Calculated properties

| Crystal | Space group | Method | Result |
|---|---|---|---|
| BiAl2O5 | P21, #4 | r²SCAN+rVV10 | volume of the conventional unit cell 353.9 Å³; number of atoms in the cell 32 |
| TiVSi4 | C2/m, #12 | SevenNet-l3i5 (machine-learned potential) | volume of the conventional unit cell (24 atoms) 329.5 Å³ |